DFT results

## Ba2AgAu3Sn4 intermetallic [P-4m2, no. 115]
r2SCAN results
barium 5d density of states at the Fermi energy per eV per barium atom: 0.43
silver 4d density of states at the Fermi energy per eV per silver atom: 0.076
gold 5d density of states at the Fermi energy per eV per gold atom: 0.11
tin 5s density of states at the Fermi energy per eV per tin atom: 0.064
tin 5p density of states at the Fermi energy per eV per tin atom: 0.54

## La5Ge2C2(1 1 0) surface [Pbam, no. 55]
r2SCAN+rVV10 results
surface energy γ: 1.07 J/m2

## lithium aluminum telluride (LiAlTe2) [P-4m2, no. 115]
HSE06 results
theoretical minimum direct band gap: 2.40 eV

## non-crystalline SiTiOx (Si:Ti = 91:9)
r2SCAN with HSE06's shift results
remark: a learned potential made the glass
refractive index at a wavelength of 633 nm: 1.529

## Ga2SiTe [I-42d, no. 122]
PBEsol results
lowest optical-branch frequency at the BZ center (negative for an imaginary mode): 57.27 cm^-1

## BiFeSbO6 [P-3, no. 147]
r2SCAN+U shifted to the HSE06 gap results
refractive index perpendicular to the c axis at 589 nm: 1.72
refractive index at 589 nm for light polarized along c: 1.62

## sodium cadmium chromium chloride (NaCdCrCl6) [P-31c, no. 163]
r2SCAN+U+rVV10 results
size of the Cl NMR quadrupolar coupling CQ: 21.7 MHz
highest Cl NQR frequency: 12.0 MHz

## Pb5MgSe3S3 [P4/mmm, no. 123]
HSE06 results
average volume per atom: 26.9 Å³ per atom

## CuBeCr4S8 [F-43m]
r2SCAN results
average volume per atom: 16.7 Å³ per atom

## La2C2S [C2/c]
r2SCAN results
density of states at the Fermi level: 0.30 per eV per atom

## Cu2AlInBr8 [C2], 1 + 1 superlattice
HSE06 results
theoretical bandgap energy: 3.14 eV

## Nd2V2O4(SeO3)4·H2O [C2/c, no. 15]
r2SCAN results
n-type DOS effective mass: 13 m_0
CB effective density of states at 300 K: 1.1e+21 per cm³
gap to the next-higher conduction band: 0.00 eV
hole effective mass mh*: 12 m_0
DOS effective mass m*_DOS (holes): 7.1 m_0
effective valence band density of states (300 K): 4.7e+20 per cm³

## barium vanadium oxide (Ba2VO4) [I4/mmm, no. 139], (0 0 1) facet, BaO-terminated, with VO2 beneath, from the bulk band edges
r2SCAN+U results
E_vac − E_CBM: 0.69 eV

## cesium thallium telluride (CsTlTe) [C2/m, no. 12]
r2SCAN+rVV10 shifted to the HSE06 gap results
theoretical energy difference ΔE (absorption onset minus band gap): 0.20 eV
lowest photon energy with direct absorption coefficient α_dir ≥ 10 μm⁻¹: 2.51 eV
direct absorption coefficient at 589 nm: 5.4 per μm
ideal solar cell efficiency for a 0.5 μm thick absorber with direct absorption only: 21.0 %

## ZrRu2O6 [Pnnm]
r2SCAN results
average volume per atom: 11.4 Å³ per atom

## V3Cr2 [Fmmm]
r2SCAN-L results
average volume per atom: 12.4 Å³ per atom